compound	symmetry	case	functional	surface EA [eV]
Ba₂AlSbO₆	Fm3̄m	(3 1 1) slab, outermost layer half a plane of Sb, subsurface BaO₃, from the bulk band edges	r2SCAN	3.06
arsenic trioxide (As₂O₃)	P2₁	ultrathin sheet, 1 layer	LDA	2.63
HgC4N3H5Cl2	P21/m	(011) surface, ending in H (out of NH2) over H (out of HCl2), 2 C (out of C3N), CNH (out of HgC2N2H2), CN (out of C3N), Cl (out of HCl2), NH (out of NH2) and H, from the bulk band edges	r2SCAN+rVV10	2.71
ScAsS3	Pnma	(001) surface, ending in S over As, from the bulk band edges	r2SCAN+rVV10	5.13